silicon monotelluride [Cmc21]
functional: HSE06+D3
volume of the conventional unit cell (Z = 4): 231.2 Å³

calcium thiogallate [Imma]
functional: DFT (r2SCAN)
volume of the conventional unit cell: 588.8 Å³
number of formula units Z: 4

Mn-Li compound MnLi5 [Cmmm]
functional: hybrid DFT (HSE06)
remark: not the ground state; doubtful: it relaxed to a cell whose proportions differ from the given one's by over 8%
volume of the conventional unit cell: 234.2 Å³
number of atoms in the cell: 12
volume per atom: 19.51 Å³

LiGe2N3 [Cmc21]
functional: DFT (r2SCAN)
volume of the conventional unit cell (Z = 4): 265.4 Å³
volume per atom: 11.06 Å³

copper manganese oxide (Cu2Mn2O7) [Fdd2]
functional: r2SCAN+U
volume of the conventional unit cell (Z = 8): 1038 Å³

tantalum tungsten sulfide (TaWS4) [Cm]
functional: PBE+D3(BJ)
volume of the conventional unit cell: 214.8 Å³
number of atoms in the cell: 12

zinc blende SiGe
functional: MACE-MPA-0 (machine-learned potential)
volume of the conventional unit cell: 173.6 Å³
number of formula units Z: 4

Ga4AlPAs4 [R3m]
functional: SevenNet-0 (machine-learned potential)
volume of the conventional unit cell (hexagonal axes): 693.0 Å³
number of formula units Z: 3

Sc-Pt-Zn compound ScPtZn2 [Fm-3m]
functional: DFT (r2SCAN)
volume of the conventional unit cell (16 atoms): 243.8 Å³
volume per atom: 15.24 Å³

lithium technetium oxide (Li4TcO4) [P-1]
functional: DFT (r2SCAN)
volume of the conventional unit cell: 171.9 Å³
number of atoms in the cell: 18

CsRbCl2F2 [I4mm]
functional: DFT (r2SCAN)
volume of the conventional unit cell: 322.9 Å³
number of atoms in the cell: 12

rubidium lanthanum aluminum arsenide (RbLaAl2As2) [Pm]
functional: PET-OMAD-S (machine-learned potential)
volume of the conventional unit cell (6 atoms): 190.9 Å³

Ir5Pt4Pb [P4/mmm]
functional: DFT (PBE)
volume of the conventional unit cell: 316.8 Å³
number of atoms in the cell: 20

aluminum antimonide [I-4m2]
functional: PET-OMAD-S (machine-learned potential)
volume of the conventional unit cell (4 atoms): 90.57 Å³

Zr-Ni-Be compound ZrNiBe [Pnma]
functional: DFT (r2SCAN)
volume of the conventional unit cell: 162.5 Å³
number of atoms in the cell: 12

Sr2TeCl2 [P-3m1]
functional: r2SCAN+D3(BJ)
volume of the conventional unit cell: 158.3 Å³
number of formula units Z: 1

SnGeO4 [P21/c]
functional: PET-OMat-S (machine-learned potential)
volume of the conventional unit cell: 133.6 Å³
number of atoms in the cell: 12
volume per atom: 11.13 Å³

magnesium tantalum nitride (MgTaN2) [P63/mmc]
functional: DFT (r2SCAN)
volume of the conventional unit cell (Z = 2): 82.64 Å³

Hg2Zn2S3Se [R3m]
functional: hybrid DFT (HSE06)
volume of the conventional unit cell (hexagonal axes, 24 atoms): 568.9 Å³
volume per atom: 23.70 Å³

henmilite (Ca2Cu[B(OH)4]2(OH)4) [P-1]
functional: r2SCAN+U
volume of the conventional unit cell (Z = 1): 242.7 Å³

MgSnGe2O6 [C2/c]
functional: DFT (r2SCAN)
volume of the conventional unit cell (40 atoms): 572.0 Å³

RhZnAl2 [P63/mmc]
functional: DFT (r2SCAN)
volume of the conventional unit cell: 121.0 Å³
number of formula units Z: 2

InBN2 [P-62m]
functional: rev-vdW-DF2
volume of the conventional unit cell (12 atoms): 149.1 Å³

AlAs [P42/mnm]
functional: hybrid DFT (HSE06)
volume of the conventional unit cell: 192.5 Å³
number of formula units Z: 4
volume per atom: 24.06 Å³